Computed values

DFT (r2SCAN) gives AlIn₂GaP₄ (space group P-42m, No. 111) a cell volume of 183.1 Å³ and a number of atoms in the cell of 8.
DFT-PBEsol gives TiPd₆Ge₃Si₃ (space group P-6m2, No. 187) a cell volume of 198.9 Å³, a number of formula units Z of 1 and a volume per atom of 15.30 Å³.
DFT-PBEsol gives MgHgO2 (space group R-3m) a cell volume (hexagonal axes, 12 atoms) of 159.8 Å³ and a volume per atom of 13.31 Å³.
DFT (r2SCAN) predicts that DyLu₃Hg₄ (space group Im-3m, No. 229) has a cell volume of 386.4 Å³ and a number of formula units Z of 2.